First-principles data

Q: What does DFT (r2SCAN) give for the Sc-Zr-Au compound ScZr₂Au₆ in #12?
A: The permittivity at 633 nm (ε1) is 5.9 and the permittivity at 633 nm (ε2) is 21.

Q: What does DFT (r2SCAN) give for the Ca-Mg-Ag compound Ca₃Mg₂Ag₄ in #12?
A: The permittivity at 633 nm (ε1) is -12 and the permittivity at 633 nm (ε2) is 7.5.

Q: What does DFT (r2SCAN) give for the Ti-Rh-Zn compound Ti₂Rh₃Zn in #164?
A: The permittivity at 633 nm (ε1) is 11 and the permittivity at 633 nm (ε2) is 19.

Task: estimate the r²SCAN+rVV10 result for As1 Ba2 Sb2 in #71.
Answer: permittivity at 633 nm (ε1) 1.9 and permittivity at 633 nm (ε2) 14

Q: What does DFT (r2SCAN) give for the Mg-Ni-Bi compound Mg₁₄NiBi in #187?
A: The permittivity at 633 nm (ε1) is -27 and the permittivity at 633 nm (ε2) is 25.

Q: What does DFT (r2SCAN) give for the Ca-Ni-Ga compound Ca₂NiGa₃ in #8?
A: The permittivity at 633 nm (ε1) is -0.72 and the permittivity at 633 nm (ε2) is 21.

Q: What does r²SCAN+rVV10 give for Ta2CSb2 in R-3m?
A: The permittivity at 633 nm (ε1) is 6.6 and the permittivity at 633 nm (ε2) is 20.

Task: estimate the DFT (r2SCAN) result for As1 H2 Pu1 Ru1 in #63.
Answer: permittivity at 633 nm (ε1) 3.3 and permittivity at 633 nm (ε2) 16

Task: estimate the DFT (r2SCAN) result for strontium yttrium silicide (SrYSi₃) in #63.
Answer: permittivity at 633 nm (ε1) -4.8 and permittivity at 633 nm (ε2) 13

Q: What does DFT (r2SCAN) give for Ca2Ni3AuGe4 in P-4m2?
A: The permittivity at 633 nm (ε1) is -7.1 and the permittivity at 633 nm (ε2) is 12.

Task: estimate the DFT (r2SCAN) result for S2 Sc3 Te2 in #12.
Answer: permittivity at 633 nm (ε1) 8.7 and permittivity at 633 nm (ε2) 6.3

Q: What does DFT (r2SCAN) give for SmCu2In in Fm-3m?
A: The permittivity at 633 nm (ε1) is 6.0 and the permittivity at 633 nm (ε2) is 17.

Task: estimate the DFT (r2SCAN) result for the Ir-Pd-Pt compound IrPd₃Pt₁₂ in #123.
Answer: permittivity at 633 nm (ε1) -26 and permittivity at 633 nm (ε2) 22

Q: What does DFT (r2SCAN) give for SrRhCu in Imma?
A: The permittivity at 633 nm (ε1) is -3.0 and the permittivity at 633 nm (ε2) is 19.

Task: estimate the DFT (r2SCAN) result for titanium niobium germanide (Ti₂NbGe) in #123.
Answer: permittivity at 633 nm (ε1) -0.46 and permittivity at 633 nm (ε2) 26

Q: What does DFT (r2SCAN) give for strontium hafnium phosphide (SrHfP₂) in #160?
A: The permittivity at 633 nm (ε1) is 2.4 and the permittivity at 633 nm (ε2) is 15.

Q: What does DFT (r2SCAN) give for Sr2Rh3Sn in R-3m?
A: The permittivity at 633 nm (ε1) is -5.9 and the permittivity at 633 nm (ε2) is 19.

Task: estimate the DFT (r2SCAN) result for the Sc-Zn-Sn compound Sc₄Zn₃Sn in #166.
Answer: permittivity at 633 nm (ε1) -0.32 and permittivity at 633 nm (ε2) 19

Task: estimate the DFT (r2SCAN) result for the U-Os compound UOs₃ in #221.
Answer: permittivity at 633 nm (ε1) 11 and permittivity at 633 nm (ε2) 36

Q: What does DFT (r2SCAN) give for Zr3TlIn2 in P4/mmm?
A: The permittivity at 633 nm (ε1) is 2.3 and the permittivity at 633 nm (ε2) is 17.

Q: What does DFT (r2SCAN) give for Bi1 C2 Sc4 Si1 in #187?
A: The permittivity at 633 nm (ε1) is 0.21 and the permittivity at 633 nm (ε2) is 15.

Q: What does DFT (r2SCAN) give for the Ta-V-Mn compound TaV₂Mn₃ in #123?
A: The permittivity at 633 nm (ε1) is 5.5 and the permittivity at 633 nm (ε2) is 26.

Task: estimate the DFT (r2SCAN) result for lanthanum platinum aluminum silicide (La₂Pt₄Al₃Si) in #115.
Answer: permittivity at 633 nm (ε1) -4.4 and permittivity at 633 nm (ε2) 11

Q: What does DFT (r2SCAN) give for ordered Ba₀.₅Sr₀.₅ in #187?
A: The permittivity at 633 nm (ε1) is -1.7 and the permittivity at 633 nm (ε2) is 13.

Task: estimate the DFT (r2SCAN) result for Sc2Sn3Bi in I41/amd.
Answer: permittivity at 633 nm (ε1) -5.8 and permittivity at 633 nm (ε2) 22

Task: estimate the DFT (r2SCAN) result for the Pr-Co-Al compound Pr₂Co₆Al₁₉ in #12.
Answer: permittivity at 633 nm (ε1) 7.4 and permittivity at 633 nm (ε2) 21

Task: estimate the DFT (r2SCAN) result for TiNbB4 in Immm.
Answer: permittivity at 633 nm (ε1) -6.4 and permittivity at 633 nm (ε2) 16

Q: What does DFT (r2SCAN) give for the Ca-Cu-Zn compound CaCu₉Zn₂ in #141?
A: The permittivity at 633 nm (ε1) is -16 and the permittivity at 633 nm (ε2) is 6.6.

Q: What does DFT (r2SCAN) give for titanium gold oxide (Ti₃AuO) in #63?
A: The permittivity at 633 nm (ε1) is -1.7 and the permittivity at 633 nm (ε2) is 26.

Q: What does DFT (r2SCAN) give for titanium palladium carbide (Ti₂PdC) in #166?
A: The permittivity at 633 nm (ε1) is 3.4 and the permittivity at 633 nm (ε2) is 14.

Task: estimate the DFT (r2SCAN) result for the Ba-Ca-Mg compound BaCa₂Mg₂ in #127.
Answer: permittivity at 633 nm (ε1) -6.4 and permittivity at 633 nm (ε2) 8.9

Task: estimate the DFT (r2SCAN) result for scandium niobium nitride (Sc₅NbN₆) in #12.
Answer: permittivity at 633 nm (ε1) 1.1 and permittivity at 633 nm (ε2) 1.8